Computed values

| compound | space group | case | theory | result |
|---|---|---|---|---|
| alpha-La₂S₃ | - | - | r²SCAN | bulk modulus 74 GPa |
| inverse spinel Zn2SnO4 | Imma | - | r2SCAN+rVV10 | magnetic moment 0.00 μB/atom |
| CdI2-type SiS₂ | - | N at the S position | the study of a defect in HSE06 (with r2SCAN+rVV10's lattice and size correction) | defect's donor level by HSE06, below the conduction-band bottom 1.37 eV; defect's acceptor level by HSE06, above the valence-band top 0.85 eV; defect's deepest level by HSE06, from the nearer band edge 0.85 eV |
| K₆IBr₃Cl₂ | C2/m, no. 12 | - | r2SCAN+rVV10 | volume 34.7 Å³/atom |